YTi4Ir5 (P4/mmm, #123) by r2SCAN meta-GGA => Y 4d partial density of states at the Fermi level per eV per Y atom 0.25, Ti 3d partial density of states at the Fermi level per eV per Ti atom 1.02, Ir 5d partial density of states at the Fermi level per eV per Ir atom 0.62